At the GGA-PBEsol level, LiCuS (space group P4/nmm) shows a degree of compensation of positive thermal expansion by NTE modes at T = 300 K, calculated with PBEsol of 0.0 %. At the GGA-PBEsol level, K₂SrP₄O₁₂ (space group I4̄) shows a degree of compensation of positive thermal expansion by NTE modes at T = 300 K, calculated with PBEsol of 0.0 %.